Simulation summary

We ran SG4 on Hf₂TiNi₄Ge₄ [Immm] (under uniaxial strain of +0.8% in the [010] direction) and found that its average volume per atom is 14.3 Å3/atom.
When Rb2Sc12Ge3S12 [C2/m] is calculated with r2SCAN, the average volume per atom is 21.7 Å3/atom.
We ran r2SCAN on K₂Li₂HfSe₄ [C2/m] and found that its average volume per atom is 24.2 Å3/atom.
When In6IrO12 [R-3] is calculated with r2SCAN, the average volume per atom is 12.2 Å3/atom.
We ran HSE06 on Na₂IrO₄ [Pbca] and found that its average volume per atom is 12.1 Å3/atom.
When LiHgUCl₆ [P312] is calculated with r2SCAN+rVV10, the average volume per atom is 32.7 Å3/atom.
When Ti₂VC₂ [C2/m] is calculated with r2SCAN, the average volume per atom is 11.5 Å3/atom.
When SrMg₂Au₄ [I4/mmm] is calculated with r2SCAN, the average volume per atom is 20.5 Å3/atom.
When Rb2Ag2SrI6 [C2/m] is calculated with r2SCAN+rVV10, the average volume per atom is 43.5 Å3/atom.
When IrAuIn₂ [Pmmm] is calculated with r2SCAN, the average volume per atom is 18.3 Å3/atom.
When V₆CoAs [Pm3̄] is calculated with r2SCAN, the average volume per atom is 12.8 Å3/atom.
We ran r2SCAN on HfRhAl₂ [Cmcm] and found that its average volume per atom is 16.6 Å3/atom.